PaCm₄O₁₀ (space group I4/mmm); DFT (r2SCAN); computed energy band gap: 0.00 eV
Ho2Sn2O7 (space group Fd-3m); DFT (r2SCAN); V/N: 12.6 Å³ per atom
GaBO3 (space group Cmcm); DFT (r2SCAN); shear modulus of elasticity: 86 GPa; modulus of elasticity in tension: 224 GPa
ZrNb₄ (space group C2/m), at the lattice parameters of TiNb₄; PET-OMat-S (machine-learned potential); lowest q = 0 optical phonon frequency ν_opt (minus sign if imaginary): 89.01 cm⁻¹
Mg2La3YO8 (space group Amm2); DFT-LDA; V/N: 12.6 Å³ per atom
Sc3Zn2Al2 (space group C2/m); DFT (r2SCAN); formation energy: -0.40 eV per atom
RbSrIrH₆ (space group F4̄3m); DFT (r2SCAN); K/μ: 2.16; compressional wave velocity: 3.40 km/s; v_t: 1.82 km/s; Debye sound velocity v_D: 2.03 km/s; Θ_D: 252 K; κ_min: 0.68 W m-1 K-1
LiPtInO₄ (space group Imma); DFT (r2SCAN); hole mass along the b-axis: 1.5 m₀; c-axis hole effective mass: 1.5 m₀; a-axis hole effective mass: 5.9 m₀
Mg₃Nb₂O₈ (space group Cmce), interstitial Nb; DD-RSH-CAM; E(5+/4+) - E_VBM: 3.52 eV; E_CBM - E(5+/4+): 4.43 eV; E(+/0) - E_VBM: 6.09 eV; E_CBM - E(+/0): 1.86 eV; E(2-/3-) - E_VBM: 7.11 eV; E_CBM - E(2-/3-): 0.84 eV
Li₂InAlSe₄ (space group I4̄2m); DFT (r2SCAN); formation energy: -1.15 eV per atom
full-Heusler TiRu₂Si; TM; V/N: 13.2 Å³ per atom
Zr₄Al (space group I4/m); DFT (r2SCAN); shear modulus of elasticity: 41.3 GPa; modulus of elasticity in tension: 108 GPa; Poisson's ratio σ: 0.31; calculated density: 6.00 g cm⁻³; bulk modulus −V(∂P/∂V): 95.7 GPa; A^U: 0.52
yavapaiite-type BaGe(PO₄)₂ (space group C2/m); DFT (r2SCAN); linear strain along a (%) per 1% increase in volume: 0.52; per cent change in b-axis length for a unit-cell volume change of 1 per cent: 0.06; per cent change in c-axis length for a unit-cell volume change of 1 per cent: 0.39
LaYₓIn₁₋ₓO₃ (x = 0.125) (space group Pnma), random mixed crystal; DFT (r2SCAN); formation energy: -2.92 eV per atom
ScMgZn₂ (space group Cmcm); DFT (r2SCAN); reflectance at 450 nm: 50 %; reflectance at 550 nm: 50 %; reflectance at 633 nm: 57 %; reflectance at 650 nm: 58 %
Cs₂WF₆ (space group P3̄m1); r2SCAN+U; paramagnetic Curie–Weiss temperature: -0.37 K
CoSn(BO3)2 (space group R-3); r2SCAN+U; electron band mass: 0.88 m₀
InSn(BF4)F2 (space group C2); r2SCAN+rVV10; principal EFG component V_zz at the In site: 13.9 ×10²¹ V/m²; (V_xx − V_yy)/V_zz at the In site: 0.99; In quadrupolar coupling constant C_Q (absolute value): 260 MHz; highest NQR transition frequency for In: 39.7 MHz; principal EFG component V_zz at the Sn site: -29.7 ×10²¹ V/m²; (V_xx − V_yy)/V_zz at the Sn site: 0.60
melt-quenched amorphous NiMoB (atomic ratio Ni:Mo:B = 56:21:23); DFT (r2SCAN) (remark: a learned potential made the glass); mass density (ρ): 8.74 g cm⁻³
Cs₃Cr₂I₉ (space group R3̄c); r2SCAN+U+rVV10; net magnetization: 0.00 Bohr magnetons per atom
Mg₂MnSc₂S₆ (space group C2/m), T/K = 300; DFT (r2SCAN); frequency at which the normalised accumulated lattice thermal conductivity reaches 50%: 59 cm⁻¹; frequency at which the normalised accumulated lattice thermal conductivity reaches 90%: 251 cm⁻¹
Pd₈Ga₂As (space group C2/m); DFT (r2SCAN); unscreened plasma frequency: 3.60 eV; root mean square (RMS) electron velocity on the Fermi surface: 4.81 ×10⁵ m/s; ρ_0 × λ: 19.8 ×10⁻¹⁶ Ω m²; minimum plasma frequency: 2.98 eV; largest principal plasma frequency: 4.43 eV; ρλ product along the best axis: 14.0 ×10⁻¹⁶ Ω m²
Sc₂Ir₅BeB₂ (space group P4/mbm); DFT (r2SCAN); shear modulus of elasticity: 134 GPa; modulus of elasticity in tension: 341 GPa
Ta₄Ru₅In (space group P4/mmm); DFT (r2SCAN); L*: 77; color coordinate a*: -2; yellowness (b*): -2; C* value in CIELAB color space: 3
SrPtGa₂Ge (space group Imm2); DFT (r2SCAN); 4s-projected electron count per Ge site in the occupied bands: 1.4; mean energy of the filled germanium 4s states measured from the Fermi level: -8.99 eV; 4p-projected electron count per Ge site in the occupied bands: 3.1; mean energy of the filled germanium 4p states measured from the Fermi level: -3.32 eV
Mg₂ZnTeO₆ (space group R3), holes in the valence band; HSE06 + spin-orbit coupling; thermoelectric power (TEP) at 600 K with doping of 1e+18 per cubic centimetre: 835 uV/K; thermoelectric power (TEP) at 600 K with doping of 1e+19 per cubic centimetre: 636 uV/K; thermoelectric power (TEP) at 600 K with doping of 1e+20 per cubic centimetre: 438 uV/K; thermoelectric power (TEP) at 600 K with doping of 1e+21 per cubic centimetre: 241 uV/K
Ag3HgVO4 (space group P1); r2SCAN+U; computed energy band gap: 1.57 eV
Cu2CdGeTe2Se2 (space group Fmm2), (001) surface; r2SCAN+rVV10; specific surface energy: 0.45 J/m^2
Ag2CdSiTeSe3 (space group Cm), N on Te's site, in the growth that favours it most; r2SCAN+rVV10 with HSE06 band edges; defect formation energy E^f for a mid-gap Fermi level: 2.85 eV
C₆H₄N₂O₅ (space group P2₁2₁2₁); r2SCAN+rVV10; ⟨V_Bader⟩(C): 9.5 Å³; ⟨V_Bader⟩(H): 4.5 Å³; ⟨V_Bader⟩(O): 15.9 Å³; ⟨V_Bader⟩(N): 6.9 Å³
Sc₃BiAs (space group Pnma); DFT (r2SCAN); net magnetization: 0.00 Bohr magnetons per atom
Mn₄Fe₂Ga₃ (space group C2/m); DFT (r2SCAN); formation energy: -0.12 eV per atom